Computed values

dinickel germanide in P6_3/mmc / PBEsol+DMFT / largest lasting moment of a d shell in the paramagnet: 0.085 μB / largest instantaneous moment of a d shell: 0.995 μB
RuNiCu5Al in Pmm2, at 4 GPa / PBEsol+DMFT / largest lasting moment of a d shell in the paramagnet: 0.291 μB / largest instantaneous moment of a d shell: 1.458 μB / mass enhancement of the quasiparticles: 1.349